First-principles data

Be4SO3 (Amm2) by SevenNet-0 (machine-learned potential) → unit cell volume 141.3 Å³, number of formula units Z 2, volume per atom 8.830 Å³
Zr2Ni3Sn2 intermetallic (R3m) by r²SCAN → unit cell volume (hexagonal axes) 357.1 Å³, number of formula units Z 3, volume per atom 17.00 Å³
nickel boride (NiB2) (Pmmn) by HISS → unit cell volume 45.87 Å³, number of formula units Z 2
Pb2Sn2SSe3 (Pmm2) by GGA-PBEsol → unit cell volume 212.9 Å³, number of formula units Z 1, volume per atom 26.62 Å³
Ta4GeC3 (P6_3/mmc) by r²SCAN → unit cell volume (Z = 2) 201.8 Å³, volume per atom 12.61 Å³
francium protactinium zirconium telluride (FrPaZrTe5) (Pmma) by r²SCAN+rVV10 → unit cell volume 563.5 Å³, number of formula units Z 2, volume per atom 35.22 Å³
tantalum vanadium oxide (Ta2V4O9) (P-3c1) by r²SCAN+U → unit cell volume (Z = 2) 335.4 Å³
TaAg2Cu3 intermetallic (P4mm) by PET-MAD-S 1.6 (machine-learned potential) → unit cell volume 86.72 Å³, number of formula units Z 1, volume per atom 14.45 Å³
cesium bismuth copper sulfide (Cs3Bi2Cu3S6) (P2/c) by r²SCAN → unit cell volume (Z = 2) 810.9 Å³, volume per atom 28.96 Å³
bismuth magnesium cobalt oxide (BiMgCoO5) (P2_1/c) by r²SCAN+U → unit cell volume (32 atoms) 423.4 Å³
AsOBr (P2_1) by r²SCAN+D4 → unit cell volume (Z = 2) 161.3 Å³
Cs8Ga27Sb19 (R3) by r²SCAN+rVV10 → unit cell volume (hexagonal axes, 162 atoms) 4575 Å³
Hf2Sn (I4/mmm) by mBEEF → unit cell volume 126.1 Å³, number of atoms in the cell 6, volume per atom 21.01 Å³
HgNi(CN)2 (C2) by r²SCAN+rVV10 → unit cell volume 171.0 Å³, number of atoms in the cell 12
Fe7Mn intermetallic (Cmmm) by MACE-MPA-0 (machine-learned potential) → unit cell volume (Z = 2) 187.1 Å³, volume per atom 11.70 Å³
BaYFeNiO5 (P4mm) by GGA-PBEsol (remark: doubtful) → unit cell volume 107.8 Å³, number of formula units Z 1
SiGe (P-3m1) by GGA-PBEsol → unit cell volume 85.08 Å³, number of atoms in the cell 4
PbSc2GeO6 (R3) by GGA-PBEsol → unit cell volume (hexagonal axes, Z = 3) 365.8 Å³
Sr2CuP2O8 (C2/m) by MACE-MPA-0 (machine-learned potential) → unit cell volume (Z = 2) 384.6 Å³
In2SnPb intermetallic (I-4m2) by GGA-PBEsol → unit cell volume 217.1 Å³, number of atoms in the cell 8
δ-yttrium sulfide (P2_1/m) by r²SCAN+D4 → unit cell volume (Z = 6) 710.7 Å³
Sn3Zn3Se4Te2 (P3m1) by GGA-PBEsol → unit cell volume 367.3 Å³, number of formula units Z 1
rutile iridium oxide by GGA-PBE → unit cell volume 64.95 Å³, number of atoms in the cell 6
cesium iron oxide (CsFeO2) (Immm) by r²SCAN+U → unit cell volume 340.8 Å³, number of formula units Z 4